When Ni₃PtSi₂ (P4mm, tetragonal) is calculated with r2SCAN, the plasma frequency is 3.55 eV, the rms Fermi velocity is 5.94 ×10⁵ m/s, the resistivity times mean free path is 25.2 ×10⁻¹⁶ Ω m², the lowest plasma frequency is 3.14 eV, the highest plasma frequency is 3.74 eV and the resistivity times mean free path along best axis is 22.6 ×10⁻¹⁶ Ω m². We ran r2SCAN on Cr₂NbP (Cmcm, orthorhombic) and found that its plasma frequency is 2.28 eV, its rms Fermi velocity is 2.23 ×10⁵ m/s, its resistivity times mean free path is 22.5 ×10⁻¹⁶ Ω m², its lowest plasma frequency is 1.85 eV, its highest plasma frequency is 2.78 eV and its resistivity times mean free path along best axis is 15.8 ×10⁻¹⁶ Ω m². We ran r2SCAN on CaGaIn₂Sn (Cmcm, orthorhombic) and found that its plasma frequency is 5.79 eV, its rms Fermi velocity is 8.84 ×10⁵ m/s, its resistivity times mean free path is 14.0 ×10⁻¹⁶ Ω m², its lowest plasma frequency is 4.79 eV, its highest plasma frequency is 6.57 eV and its resistivity times mean free path along best axis is 12.1 ×10⁻¹⁶ Ω m². When MgNb₂Ru₃ (P4/mmm, tetragonal) is calculated with r2SCAN, the plasma frequency is 2.87 eV, the rms Fermi velocity is 4.38 ×10⁵ m/s, the resistivity times mean free path is 29.7 ×10⁻¹⁶ Ω m², the lowest plasma frequency is 2.12 eV, the highest plasma frequency is 3.18 eV and the resistivity times mean free path along best axis is 24.6 ×10⁻¹⁶ Ω m².